Calculated properties

InGaSb2 (C222) was studied in PBEsol, where its volume of the conventional unit cell (24 atoms) equals 595.5 Å³ and its volume per atom equals 24.81 Å³. Within PET-MAD-S 1.6 (machine-learned potential), Ge$_2$C (Imma, no. 74) is found to have a cell volume (Z = 4) of 182.4 Å³ and a volume per atom of 15.20 Å³. Within r2SCAN, WPt2Se4STe (Cm) is found to have a unit cell volume of 399.0 Å³ and a number of atoms in the cell of 18. La$_3$Th$_9$Sb$_{13}$Te$_3$ (R3, no. 146) was studied in r2SCAN+rVV10, where its conventional cell volume (hexagonal axes) equals 2561 Å³, its number of formula units Z equals 3 and its volume per atom equals 30.49 Å³. Within HSE06, AgHg$_2$GaSe$_4$ (I-42m, no. 121) is found to have a conventional cell volume of 436.2 Å³ and a number of atoms in the cell of 16. Ruddlesden-Popper Sr2HfO4 (I4/mmm) was studied in PBEsol, where its unit cell volume (Z = 2) equals 210.5 Å³. Within MACE-MPA-0 (machine-learned potential), PtNiCu$_2$ (P4mm, no. 99) is found to have a unit cell volume of 50.98 Å³ and a number of formula units Z of 1. Within PBEsol, MgHgZn3Se5 (Imm2) is found to have a unit cell volume of 487.2 Å³, a number of formula units Z of 2 and a volume per atom of 24.36 Å³.